DFT results

r²SCAN run on Ba3Mg4Ga4 [Immm] finished: magnetic moment per atom = 0.04 μB per atom
r²SCAN run on Gd3CdAlS7 [P6_3] finished: bandgap pressure coefficient αP = 16.8 meV/GPa, calculated ∂Eg/∂(ln V) = -0.99 eV, calculated volume deformation potential of the minimum direct band gap = -1.05 eV, logarithmic volume derivative of the magnetic moment = 0.01, bulk modulus B = 59.0 GPa
r²SCAN run on ScHf6N8 [Fm-3m] finished: unscreened Drude ħω_p = 5.55 eV, lowest plasmon energy ħω_pl = 15.53 eV, plasmonic quality factor −ε1/ε2 at 633 nm = 0.16, solar absorptance at zero transmittance = 42 %, light transmittance τv of a 10 nm layer = 78 %, mean interband ε″ (800–2500 nm) = 0.39
r²SCAN run on PdPtAg4 [Pmmm] finished: smallest silver–silver separation d_min = 2.81 angstrom, smallest palladium–palladium separation d_min = 2.83 angstrom, smallest platinum–platinum separation d_min = 2.83 angstrom
r2SCAN+rVV10 run on rock-salt PuSb finished: elastic stiffness constant C11 = 150 GPa, elastic stiffness constant C12 = 8.7 GPa, elastic stiffness constant C44 = 16.5 GPa
r²SCAN run on Fe3Pt2 [P4/mmm] finished: real part ε1 of the complex permittivity for 633 nm light = 1.7, ε2 at 633 nm = 28
r2SCAN+rVV10 run on C8H14MgN4O8 [P2_1/c] finished: number of 1s electrons per hydrogen atom in filled states = 0.5, occupied H 1s band centre relative to the VBM = -6.91 eV
r2SCAN+rVV10 run on SnO [Pmn21], (010) surface, ending in Sn over O finished: γ_surf = 0.19 J m-2
GGA-PBEsol run on Ga2InPAs2 [P3m1], -1.5% biaxial strain in the (0001) plane finished: E_strain = 5.173 meV per atom, average in-plane stress (σxx + σyy)/2 (tensile > 0) = -2.320 GPa
r2SCAN+rVV10 run on BaYAuTe3 [Cmcm] finished: energy above the hull (EAH) = 0.0 meV per atom, atomization energy per atom = 4.44 eV/atom, density = 7.06 g cm⁻³, formation enthalpy with spin-orbit coupling = -1.443 eV/atom
r²SCAN run on Cu3Zn3In [P3m1] finished: formation energy from the elements = -0.04 eV/atom
HSE run on CsSiF5 [Imm2] finished: calculated Eg (direct) = 8.83 eV, calculated band gap with SOC = 8.83 eV
r²SCAN run on Fe2Co4GaSi [R-3m] finished: avg. Bader vol. (Fe) = 10.2 Å3, avg. Bader vol. (Co) = 11.4 Å3, avg. Bader vol. (Ga) = 11.6 Å3, avg. Bader vol. (Si) = 11.7 Å3
r2SCAN+U run on Fe6O7F5 [C2] finished: m*_DOS (electrons) = 2.5 m_0, CB effective density of states at 300 K = 1e+20 per cm³, energy difference from the first conduction band to the next with the same spin = 1.40 eV, energy of the opposite-spin conduction band minimum above the CBM = 1.21 eV, mh* = 1.6 m_0, valence-band density-of-states effective mass = 1.8 m_0
GGA-PBEsol run on ScZrTi2P2 [I4mm] finished: volume per atom = 16.0 Å³ per atom
HSE06+BSE run on Sr2LuSbO6 [C2/m] (remark: doubtful) finished: Eb (lowest direct exciton) = 0.671 eV, refractive index at 589 nm including excitonic effects = 1.974
r2SCAN+DMFT at 600 K with a fixed double counting, paramagnetic run on Sc3Co3RuPd2In3 [Imm2], double counting: fixed, bands: r2scan, kelvin: 600 finished: DMFT gap in the paramagnetic phase = 0.0 eV, largest dynamically screened local magnetic moment along a single axis in the paramagnetic phase (DMFT) = 0.51 μB, largest unscreened (instantaneous) local moment along one axis within DMFT = 1.47 μB
HSE run on low-temperature GeS2 [Fdd2], (100) face, terminated by half a plane of Ge over S, from the bulk band edges finished: surface ionisation energy = 7.27 eV
r²SCAN run on CoIrS4 [P2_1/c] finished: modulus of elasticity in shear = 97.3 GPa, elastic modulus = 236 GPa, transverse contraction ratio = 0.21, density = 7.02 g cm⁻³, bulk modulus B = 137 GPa, universal anisotropic index = 0.33
r²SCAN run on Sr2Pt6GaB [R-3m] finished: worst-axis resistivity scaling figure of merit ρ0 × λ = 28.0 ×10⁻¹⁶ Ω m²
r²SCAN run on L12 TiCo3 [Pm-3m], (110) face, terminated by TiCo over 2 Co and, on the other side, terminated by 2 Co over TiCo finished: average surface energy = 2.69 J m-2, isotropic part of the mean tensile surface stress = 0.9 N/m
MACE-MPA-0 (machine-learned potential) run on α-GeTe [R3m], -0.5% uniaxial strain along [1-100] finished: lowest zone-centre optic mode frequency (negative when imaginary) = 108.8 cm^-1
r2SCAN+rVV10 with HSE06 band edges run on chalcopyrite AgInTe2, Te-on-In antisite defect, under the most favorable growth conditions for the defect finished: E_f(q = +1, EF = E_VBM) = 1.06 eV, E_f(q = 0, EF = E_VBM) = 1.42 eV, E_f(q = -1, EF = E_VBM) = 2.06 eV
GGA-PBEsol run on Ta4Al3 [P6/mmm], vanadium-on-Ta substitution (8-fold site), 1 out of 16 finished: density of states within about 0.4 eV of the Fermi energy = 0.761 states/eV per atom
r²SCAN run on Cu10Zn4FeGe5S20 [C2] finished: energy separation to the next valence band of the same spin = 0.00 eV
r2SCAN+U run on Mo4O11 [P1] finished: shortest Mo–O distance = 1.74 angstrom
r2SCAN+rVV10 run on MnN2S2 [P-1] finished: energy above the hull (EAH) = 17 meV per atom, atomization energy per atom = 4.32 eV/atom, density = 2.63 g cm⁻³
r2SCAN with spin–orbit coupling run on AgAlSnTe4 [I-4] (remark: The undoped crystal's own electrons and holes change the coefficient by 10 μV/K or more up to 10¹⁹ per cm³ at 900 K, and the second set's often at heavier doping and lower temperature too. Those values hang on the gap, and on giving electrons and holes the same relaxation time. r2SCAN usually makes a gap too narrow. HSE06 gives these bands a gap of 0.96 eV) finished: intrinsic σ/τ along the a axis at 300 K = 1e-05 ×10¹⁸ per Ω m s, intrinsic σ/τ along the a axis at 600 K = 0.0077 ×10¹⁸ per Ω m s, intrinsic σ/τ along the a axis at 900 K = 0.099 ×10¹⁸ per Ω m s, undoped conductivity σ along lattice vector c divided by scattering time τ at 300 K = 9.3e-06 ×10¹⁸ per Ω m s, undoped conductivity σ along lattice vector c divided by scattering time τ at 600 K = 0.0084 ×10¹⁸ per Ω m s, undoped conductivity σ along lattice vector c divided by scattering time τ at 900 K = 0.12 ×10¹⁸ per Ω m s
r2SCAN with spin–orbit coupling run on PdP2 [C2/c] (remark: The undoped crystal's own electrons and holes change the coefficient by 10 μV/K or more up to 10¹⁸ per cm³ at 600 K and up to 10¹⁹ at 900 K, and the second set's often at heavier doping and lower temperature too. Those values, of which some even have their sign reversed, hang on the gap, and on giving electrons and holes the same relaxation time. r2SCAN usually makes a gap too narrow. HSE06 gives these bands a gap of 0.99 eV) finished: thermoelectric power of the undoped crystal at 300 K = -511 μV/K, thermoelectric power of the undoped crystal at 600 K = -228 μV/K, thermoelectric power of the undoped crystal at 900 K = -136 μV/K
r2SCAN+rVV10 run on AgMg2GaSe4 [I-42m] finished: avg. Bader vol. (Ag) = 24.0 Å3, avg. Bader vol. (Mg) = 6.8 Å3, avg. Bader vol. (Ga) = 14.4 Å3, avg. Bader vol. (Se) = 37.5 Å3
r²SCAN run on Ta4C3 [R3m] finished: Ta 5d PDOS at EF (states/eV/Ta atom) = 0.27, C 2p PDOS at EF (states/eV/C atom) = 0.065
r2SCAN+rVV10 run on amorphous B59N41 at 3.486 g/cm³ (remark: a learned potential made the glass; the glass is under strong stress) finished: mean Born effective charge (BEC) on boron atoms = 1.48 e, mean Born effective charge (BEC) on nitrogen atoms = -2.13 e